1. Ca2ZnSi2O7 in P-421m: r2SCAN+D3 E_f -3.0 eV/atom